Simulation summary

Crystal	Space group	Theory	Crystallographic density Dx [g cm⁻³]	Total DOS at the Fermi energy [per eV per atom]
ScRu2In	Fm-3m	DFT (LDA)	9.61	1.39